formula & space group & theory & remark & result \\
\hline
Zr$_2$CI$_2$ & P$\bar{3}$m1 & r2SCAN+D4 & - & magnetic moment 0.00 μB/formula unit \\
LaMnGa & P4/nmm & r²SCAN & - & net magnetic moment 0.00 μB per formula unit \\
Co$_5$CuTi$_6$ & Cmmm & BLYP & another spin order may be lower & total spin moment 2.73 μB/formula unit \\
PtIn2 & I4/mcm & PBE & - & total spin moment per formula unit 0.00 μB \\
Co$_3$Ge$_2$ & P$\bar{6}$m2 & PBEsol & other calculations of this phase find no net moment & total magnetization 1.86 μB per formula unit \\
Ni3TeO6 & R3 & BLYP & - & total magnetization 2.0 μB per formula unit \\
aluminium monotelluride (AlTe) & P6$_3$/mmc & HSE06 & - & net moment per formula unit 0.00 μB \\
YFe$_2$Ga & Pmma & r²SCAN & - & net moment per formula unit 4.27 μB \\
Ba2GaTe4 & P21/c & r2SCAN+rVV10 & - & total magnetic moment 0.00 μB per formula unit \\
RbK2AgF6 & P21/c & r²SCAN & - & magnetic moment 2.0 μB/formula unit \\
Li$_5$PS & P4/mmm & r2SCAN+rVV10 & - & total spin moment 0.00 μB/formula unit \\
GaIrSe$_3$ & R3m & r2SCAN+rVV10 & - & net magnetic moment 0.00 μB per formula unit \\
MnGe2Te4 & R-3m & r2SCAN+rVV10 & - & total magnetic moment 0.00 μB/formula unit \\
RbAgSnBi$_2$ & I4mm & r2SCAN+rVV10 & - & net moment per formula unit 0.00 μB \\
ScH3 & Pm-3n & r²SCAN & - & net moment 0.00 μB/formula unit \\
Rb$_3$IrO$_2$ & Pnnm & r2SCAN+rVV10 & - & magnetic moment per formula unit 0.00 μB \\